First-principles data

HSE06 hybrid DFT gives the tetragonal Ag7Al (100) surface in #139 (t_film = 6.1 Å) a WF of 4.18 eV. r2SCAN meta-GGA gives the monoclinic Hf3NiPt2 (11-2) surface in #15 (non-spin-polarized) a WF of 4.13 eV. r²SCAN+rVV10 gives the hexagonal LiSnP (10-10) surface in #186 a WF of 3.97 eV. HSEsol predicts that the tetragonal Hf4ZrC5 (110) surface in #87 (t_film = 10.3 Å) has a WF of 3.85 eV. r2SCAN meta-GGA gives the tetragonal Nb4Co4Si7 (101) surface in #139 (terminated by Si (out of Co2Si), with NbSi2 (out of NbSi3) and 2 Co beneath) a WF of 4.38 eV. r2SCAN meta-GGA predicts that the monoclinic MgAg3Al (101) surface in #14 has a WF of 4.36 eV. r2SCAN meta-GGA predicts that the orthorhombic SrAg4Cd (041) surface in #65 has a WF of 3.44 eV. r2SCAN meta-GGA predicts that the cubic MgNi (211) surface in #221 has a WF of 3.80 eV. r2SCAN meta-GGA gives the orthorhombic BaSr2Ag4 (001) surface in #71 a WF of 2.50 eV. HSE06 hybrid DFT gives the neutral indium vacancy (site 3 of 5) in a sheet of In5GaTeSe5 (36-atom host supercell) (remark: doubtful) a WF of 5.95 eV. r2SCAN meta-GGA predicts that the orthorhombic Mn5FeCo6 (010) surface in #65 has a WF of 4.39 eV. r2SCAN meta-GGA gives the (10-12) surface of Y5Ge3 in P63/mcm a WF of 3.40 eV. r2SCAN meta-GGA predicts that the hexagonal Zr4SiC3 (10-10) surface in #194 (terminated by Si (out of Zr2SiC2), with 2 Zr (out of Zr4C2), 2 C (out of Zr2SiC2), Zr2Si (out of Zr2SiC2), Zr2C2 (out of Zr4C2), Zr2C2 (out of Zr2SiC2) and Zr2SiC2 beneath) has a WF of 3.28 eV. HISS gives the hexagonal V2ZnN (10-10) surface in #194 (t_film = 12.4 Å) a WF of 4.14 eV. r2SCAN meta-GGA predicts that the orthorhombic HfTiN (100) surface in #65 has a WF of 3.62 eV. r2SCAN meta-GGA gives the monoclinic BaPdIn (001) surface in #12 (t_film = 5.7 Å) a WF of 2.09 eV. r2SCAN meta-GGA predicts that the cubic Fe2TcAl (331) surface in #225 has a WF of 4.47 eV. r2SCAN meta-GGA predicts that the orthorhombic ZrBi2 (120) surface in #58 has a WF of 4.18 eV. r2SCAN meta-GGA gives the (111) surface of YZnGa2 in Cmcm a WF of 3.91 eV. r2SCAN meta-GGA gives the hexagonal Re2C (20-23) surface in #194 a WF of 4.95 eV. r2SCAN meta-GGA gives the orthorhombic Ca2Ag5 (110) surface in #72 a WF of 2.94 eV. r2SCAN meta-GGA gives the hexagonal PdPtGe (10-10) surface in #186 (t_film = 14.2 Å) a WF of 4.76 eV. r2SCAN meta-GGA predicts that the orthorhombic TaNiP (100) surface in #62 (Ta-terminated, with Ni beneath) has a WF of 3.77 eV. r2SCAN meta-GGA predicts that the (0001) surface of La2RhAl3 in P63/mmc (ending in La over 3 Al) has a WF of 1.75 eV. vdW-DF2 gives a (110) film of NbO (about 10 Å thick, with Sb for the outermost Nb) a WF of 4.18 eV. r2SCAN meta-GGA gives the (110) surface of Ca2Pt2Ge in C2/c (ending in Ca over Pt) a WF of 2.41 eV. HSE06 hybrid DFT gives the trigonal Co2AgAl (11-20) surface in #156 (t_film = 4.0 Å) (remark: doubtful) a WF of 4.28 eV. r2SCAN meta-GGA gives the (010) surface of Zr2Ta3Ge4 in P21/c (13.9 Å film) a WF of 3.63 eV. r2SCAN meta-GGA gives the orthorhombic Lu6Ni2Ga (110) surface in #71 (non-spin-polarized) a WF of 3.67 eV. r2SCAN meta-GGA predicts that the hexagonal SrAu6In4 (10-10) surface in #174 (terminated by a half-occupied layer of Au, with Au, In, In, Au, Au and Sr beneath) has a WF of 4.35 eV. r2SCAN meta-GGA predicts that the (110) surface of Sc2Si9B36C in Cm (ending in SiB2 over 2 B) has a WF of 5.00 eV. r²SCAN+rVV10 predicts that the triclinic BiGe3Te6 (01-1) surface in #2 has a WF of 5.19 eV.